Simulation summary

## LaAg4Al [F-43m]
DFT-r2SCAN results
lanthanum 5d occupation number per atom: 2.3
centroid of the occupied La 5d PDOS (E$_{VBM}$ = 0): -2.69 eV
lanthanum 4f occupation number per atom: 0.2
centroid of the occupied La 4f PDOS (E$_{VBM}$ = 0): -1.77 eV
silver 4d occupation number per atom: 9.8
centroid of the occupied Ag 4d PDOS (E$_{VBM}$ = 0): -5.00 eV

## Mn15Co4Ga [P4/mmm]
DFT-r2SCAN results
manganese 3d occupation number per atom: 5.6
DOS-weighted average of E − E$_{F}$ over occupied Mn 3d states: -3.39 eV
cobalt 3d occupation number per atom: 7.8
DOS-weighted average of E − E$_{F}$ over occupied Co 3d states: -2.37 eV
gallium 4s occupation number per atom: 1.3
DOS-weighted average of E − E$_{F}$ over occupied Ga 4s states: -7.58 eV

## rhombohedral Sr$_{2}$PdAlO$_{6}$ [R-3m]
DFT-r2SCAN results
palladium 4d occupation number per atom: 7.7
DOS-weighted average of E − E$_{F}$ over occupied Pd 4d states: -4.61 eV
aluminum 3p occupation number per atom: 0.6
DOS-weighted average of E − E$_{F}$ over occupied Al 3p states: -4.08 eV
oxygen 2p occupation number per atom: 5.1
DOS-weighted average of E − E$_{F}$ over occupied O 2p states: -2.50 eV

## orthorhombic ZrNbAs [Pnma]
DFT-r2SCAN results
zirconium 4d occupation number per atom: 3.1
DOS-weighted average of E − E$_{F}$ over occupied Zr 4d states: -2.50 eV
niobium 4d occupation number per atom: 4.4
DOS-weighted average of E − E$_{F}$ over occupied Nb 4d states: -2.49 eV
arsenic 4s occupation number per atom: 1.4
DOS-weighted average of E − E$_{F}$ over occupied As 4s states: -12.40 eV

## rhombohedral La$_{6}$Rh$_{2}$IrN [R3]
DFT-r2SCAN results
lanthanum 5d occupation number per atom: 1.9
DOS-weighted average of E − E$_{F}$ over occupied La 5d states: -2.13 eV
lanthanum 4f occupation number per atom: 0.2
DOS-weighted average of E − E$_{F}$ over occupied La 4f states: -2.14 eV
rhodium 4d occupation number per atom: 8.3
DOS-weighted average of E − E$_{F}$ over occupied Rh 4d states: -2.62 eV

## monoclinic FeTi$_{4}$(PO$_{4}$)$_{6}$ [C2]
r2SCAN+U results
oxygen 2p occupation number per atom: 5.0
centroid of the occupied O 2p PDOS (E$_{VBM}$ = 0): -3.82 eV

## In4 Ni1 Rh1 Sc2 [Amm2]
DFT-r2SCAN results
indium 5s occupation number per atom: 1.1
DOS-weighted average of E − E$_{F}$ over occupied In 5s states: -6.16 eV
indium 5p occupation number per atom: 2.4
DOS-weighted average of E − E$_{F}$ over occupied In 5p states: -3.08 eV

## La6Ir3Au [P21/m]
DFT-r2SCAN results
lanthanum 5d occupation number per atom: 2.1
DOS-weighted average of E − E$_{F}$ over occupied La 5d states: -2.27 eV
lanthanum 4f occupation number per atom: 0.2
DOS-weighted average of E − E$_{F}$ over occupied La 4f states: -2.32 eV
iridium 5d occupation number per atom: 8.0
DOS-weighted average of E − E$_{F}$ over occupied Ir 5d states: -2.73 eV